Calculated properties

| Crystal | Symmetry | Functional | Remark | Result |
|---|---|---|---|---|
| weissbergite (TlSbS2) | P-1 | r2SCAN+rVV10 | - | unit cell volume (Z = 4) 427.4 Å³ |
| AsAuBaSr | F-43m | PBEsol+D3(BJ) | - | unit cell volume (16 atoms) 437.1 Å³ |
| zirconium disulphide | Fm-3m | PET-OMat-S (machine-learned potential) | - | unit cell volume (Z = 4) 245.7 Å³ |
| Ag₈S₆Si | Pna2₁ | PBE+D3 | it relaxed far from the starting structure | unit cell volume 1144 Å³; number of formula units Z 4 |
| ordered Zr₀.₅Ti₀.₅O₂ | P2₁ | PBE | - | unit cell volume 131.7 Å³; number of atoms in the cell 12 |
| CsN₃₆Nb₅Si₁₈W₄ | P-6 | r2SCAN | - | unit cell volume 870.4 Å³; number of formula units Z 1 |
| Ge₂Ni₂U | I4/mmm | PET-OMat-S (machine-learned potential) | - | unit cell volume 160.0 Å³; number of atoms in the cell 10 |
| Sc2Ni2Ge | Immm | PBEsol | - | unit cell volume 153.4 Å³; number of formula units Z 2 |
| CuPdSn | I4/mmm | r2SCAN+SOC | - | unit cell volume 199.3 Å³; number of formula units Z 4 |
| C₁₁H₁₇NO₃ | P1 | rVV10 | - | unit cell volume 265.6 Å³; number of formula units Z 1; volume per atom 8.299 Å³ |
| arsenopyrite-type rhodium diantimonide | - | PBEsol | - | unit cell volume (12 atoms) 259.9 Å³ |
| LiRb2N | P-4m2 | LDA | - | unit cell volume (Z = 1) 102.3 Å³ |
| C4H6ClLiN2 | Pca21 | r2SCAN+rVV10 | - | unit cell volume 680.4 Å³; number of atoms in the cell 56 |
| Na3SrEu2Bi3 | Amm2 | r2SCAN+rVV10 | - | unit cell volume 577.1 Å³; number of formula units Z 2 |
| ordered Ga₀.₂Al₀.₈P₀.₄Sb₀.₆ | R3m | PET-MAD-S 1.6 (machine-learned potential) | - | unit cell volume (hexagonal axes) 767.1 Å³; number of atoms in the cell 30 |
| NaPSe₂ | R3m | r2SCAN | - | unit cell volume (hexagonal axes, Z = 3) 260.8 Å³ |